Computed values

intermetallic Ba₂Ag₂Au₃ in Cmcm, No. 63 was studied in DFT-r2SCAN, where its first-neighbor distance r(Au–Au) equals 2.76 Å, its minimum silver–gold bond distance d_min equals 2.82 Å and its minimum barium–gold bond distance d_min equals 3.32 Å. Y₃BSe₂ in Fddd, No. 70 was studied in DFT-r2SCAN, where its atomic volume equals 22.7 Å3/atom. Within DFT-r2SCAN, intermetallic LaScAl₄ in R3̄m, No. 166 is found to have a formation energy per atom of -0.48 eV per atom. Within r2SCAN with HSE06 band edges, ScRe₂ on a H-terminated diamond (111) substrate (remark: this method failed its lab check) is found to have an n-type Schottky barrier of 3.30 eV and a p-type Schottky barrier of 2.00 eV. the potassium tin fluoride K₂SnF₈ in C2/m, No. 12 was studied in r2SCAN shifted to the HSE06 gap, where its index of refraction for b-polarized light (589 nm) equals 1.35, its n at 589 nm along the indicatrix axis 12° from the crystallographic c axis equals 1.35 and its refractive index for 589 nm light polarised at an angle of 51° to the a-axis equals 1.45. ScCuIn in P-62m was studied in DFT-r2SCAN, where its theoretical energy gap equals 0.00 eV. Mobile holes (h⁺) in calcium platinum oxide Ca₂PtO₄ in Pbam, No. 55 was studied in r2SCAN + spin-orbit coupling (remark: The undoped crystal's own electrons and holes change the coefficient by 10 μV/K or more up to 10¹⁸ per cm³ at 900 K, and the second set's often at heavier doping and lower temperature too. Those values hang on the gap, and on giving electrons and holes the same relaxation time. r2SCAN usually makes a gap too narrow. HSE06 gives these bands a gap of 2.85 eV), where its max. power factor/τ (T = 300 K) equals 13 ×10¹⁰ W/(m K² s), its max. power factor/τ (T = 600 K) equals 26 ×10¹⁰ W/(m K² s) and its max. power factor/τ (T = 900 K) equals 30 ×10¹⁰ W/(m K² s). Within DFT-r2SCAN, the niobium aluminum carbide Nb₃AlC₂ in P6₃/mmc, No. 194 is found to have a formation energy per atom of -0.64 eV per atom. Bi vacancy in Bi6ZnO7(PO4)2 in C2 (site 4c at 0.07 1.01 0.92, in the growth that favours it most) was studied in r2SCAN with HSE06 band edges (remark: further charges may be stable), where its formation energy in the +2 charge state with the Fermi level at the valence band maximum equals 2.49 eV, its formation energy in the +1 charge state with the Fermi level at the valence band maximum equals 2.95 eV, its formation energy in the 0 charge state with the Fermi level at the valence band maximum equals 4.48 eV, its formation energy in the -1 charge state with the Fermi level at the valence band maximum equals 5.99 eV and its formation energy in the -3 charge state with the Fermi level at the valence band maximum equals 8.30 eV. Within DFT-r2SCAN, the potassium rhodium arsenide KRh₂As₂ in I4/mmm, No. 139 is found to have a mean net atomic charge of K from Bader analysis of 0.80 e, a mean net atomic charge of Rh from Bader analysis of -0.21 e and a mean net atomic charge of As from Bader analysis of -0.19 e. Within DFT-r2SCAN, amorphous Si0.8Al0.2O1.9 on GaN (remark: a learned potential made the glass) is found to have a ρ (insulator) of 2.261 g/cm3 and an optical dielectric constant of the insulator of 2.173. Within r2SCAN+rVV10 shifted to the HSE06 gap, C₁₀H₁₆AgF₆N₄P in C2/c, No. 15 is found to have a refractive index in the long-wavelength limit of 1.65, a high-frequency dielectric constant of 2.71, a 589 nm refractive index of 1.69, a zero-frequency electronic birefringence Δn(0) of 0.116, an optical anisotropy Δn (589 nm) of 0.099 and an Abbe number of 20. Within HSEsol, LiTiHF₆ in P1̄, No. 2 is found to have a theoretical direct band gap of 4.32 eV, a crystal density of 2.04 g/cm3 and a formation energy with respect to competing phases of 44 meV/atom. Ga_Si–S_Si in diamond cubic elemental silicon in Fd3̄m, No. 227 was studied in DFT-HSE06, where its binding energy Eb (energy released on pairing) for EF at the VBM equals 1.52 eV, its binding energy Eb (energy released on pairing) for EF at midgap equals 1.49 eV, its binding energy Eb (energy released on pairing) for EF at the CBM equals 0.86 eV and its binding energy Eb (energy released on pairing) for neutral pair from neutral constituents equals 2.00 eV. InNbO₄ (indium orthoniobate) in F4̄3m, No. 216 was studied in r2SCAN+D3(BJ)-ATM, where its mean high-frequency relative permittivity equals 2.297, its isotropically averaged refractive index n(λ → ∞) equals 1.516 and its optical birefringence (extraordinary minus ordinary) equals 0.000. intermetallic Ta₁₄WIr in Cmmm, No. 65 was studied in DFT-r2SCAN, where its bulk modulus B0 equals 219 GPa. Within r2SCAN shifted to the HSE06 gap, Na₂In₂(HPO₄)₄·H₂O in P1̄, No. 2 is found to have a refractive index for 589 nm light polarised at an angle of 16° to the a-axis of 1.57, a n at 589 nm along the indicatrix axis 20° from the crystallographic c axis of 1.57 and a RI at 589 nm (vibration direction 45° from b) of 1.58. F4̄3m CdS (111)A covered by P6₃mc CdSe (101̄0) was studied in r2SCAN+rVV10, where its work of separation (WoS) equals 0.62 J m-2, its shortest film–substrate distance equals 2.65 Å and its interfacial dipole energy equals 0.92 eV. Within DFT-r2SCAN, Ge substituting for Fe in Co2FeAl in Fm-3m (1 in 8) is found to have a substitutional energy of 0.55 eV. Within r2SCAN + spin-orbit coupling, Rh2NiGa in Fm-3m is found to have a spin magnetization μ₀M of 0.46 T. Within DFT (LDA), intermetallic Fe₅Pt₃Ni₂ in P4/mmm, No. 123 is found to have an electronic density of states near the Fermi level (within about 0.4 eV) of 0.874 states/eV per atom, a spin polarization near EF of -41.75 % and a max. atomic spin moment ms of 2.749 μB. Within r2SCAN+rVV10 shifted to the HSE06 gap, the bismuth scandium sulfide BiScS₂ in P1, No. 1 is found to have a theoretical excess of the optical onset over the energy gap of 0.60 eV, an E_onset (direct absorption, α = 10/μm) of 2.22 eV, a linear absorption coefficient (direct transitions, 589 nm) of 8.7 per μm and a limiting efficiency of a 0.5-micrometre-thick solar cell based on the direct absorption spectrum of 11.8 %. Within HSE12s, the tantalum vanadium germanide TaVGe in I4/mmm, No. 139 (remark: doubtful: it includes the strain energy of another functional's geometry) is found to have an E − E(P4/nmm) of 14.49 meV/atom. intermetallic Ti₄Ir in I4/m, No. 87 was studied in DFT-PBEsol, where its atomic volume equals 15.5 Å3/atom. Within DFT-r2SCAN, Li4Zn2GeSi in P-6m2 is found to have a formation energy per atom of -0.35 eV per atom. Zn₂Rb₂Se₂S in C2/m, No. 12 was studied in r2SCAN+rVV10, where its energy above hull (E_hull) equals 37 meV/atom, its energy of cohesion equals 3.05 eV per atom and its crystal density equals 4.33 g/cm3. CaNb₂O₁₁P₂ in C2/c, No. 15 was studied in DFT-r2SCAN, where its formation energy per atom equals -2.85 eV per atom. Ba3(AsO4)2 in R-3m was studied in an optimally tuned hybrid (PBE-based), where its SR exact-exchange weight from optimal tuning equals 29.4 % and its WF spread Ω for the orbital used to tune the hybrid equals 2.08 Å². C₁₀H₁₂CuN₂O₈S₂ in P2₁/c, No. 14 was studied in DFT-HSE06, where its largest magnitude of the magnetisation integrated over one Cu-centred atomic sphere equals 0.75 μB. Within DFT-r2SCAN, ZnAg₂SiO₄ in I4̄, No. 82 is found to have an effective e33 along the optimum direction of 0.38 C m⁻², a magnitude of the hydrostatic piezoelectric strain constant of 0.0 pC/N, a largest longitudinal piezoelectric voltage constant of 160 mV m/N, a largest squared thickness coupling factor of 1.1 %, a maximum thickness-shear-mode (TSM) coupling coefficient k² of 17.2 % and a maximum clamped-film piezoelectric constant e31,f of 0.75 C m⁻². The point defect Ag_Ru in ytterbium ruthenium germanide YbRu₂Ge₂ in I4/mmm, No. 139 (1 of 10 replaced) was studied in DFT-r2SCAN, where its electronic density of states near the Fermi level (within about 0.4 eV) equals 2.777 states/eV per atom. The point defect Vac_S in NiAgSbS₃ in P2₁2₁2₁, No. 19 (Wyckoff 4a (0.16, 0.12, 0.91), at the chemical potential limit that most favors the defect) was studied in r2SCAN with HSE06 band edges (remark: further charges may be stable), where its defect formation energy at mid-gap equals 1.17 eV.